Calculated properties

crystal & space group & theory & result \\
\hline
trigonal TiHfO & P3m1 & DFT-PBEsol & computed electronic band gap 0.00 eV \\
tetragonal GaZnHgCuTe₄ & I4̄ & DFT-HSE06 & computed lowest direct bandgap 1.16 eV \\
monoclinic Au₃Na₂Si₂ & C2/m & DFT-r2SCAN & Im ε_inter at ħω = 3 eV 11; Im ε_inter at ħω = 5 eV 5.4 \\
hexagonal GaInZr₄N₂ & P6̄m2 & DFT-r2SCAN & C11 274 GPa; C12 86.1 GPa; C13 93.1 GPa; C33 255 GPa; C44 101 GPa \\